## monoclinic Ag2ZnSiS3Se (space group Cm, No. 8)
r2SCAN results
unit cell volume: 344.3 Å³
number of atoms in the cell: 16
volume per atom: 21.52 Å³

## rhombohedral Na2TaNbO6 (space group R3, No. 146)
PBEsol results
volume of the unit cell (hexagonal axes): 360.5 Å³
number of formula units Z: 3

## Sc2AsPO6 (space group R3m)
SevenNet-0 (machine-learned potential) results
unit-cell volume (hexagonal axes): 442.8 Å³
number of atoms in the cell: 30
volume per atom: 14.76 Å³

## FeNi5 (space group R32)
r2SCAN results
unit cell volume (hexagonal axes): 192.8 Å³
number of formula units Z: 3
volume per atom: 10.71 Å³